Computed values

compound & case & method & coefficient of the T-linear term in the electronic heat capacity [mJ/(mol K²)] \\
\hline
Co$_{2}$Pd$_{2}$Ni$_{5}$ & slab cut parallel to the (100) plane, ~10 Å thick, indexed on the ordered crystal's axes, outermost Co replaced by Pt & PBEsol+DMFT & 200.79 \\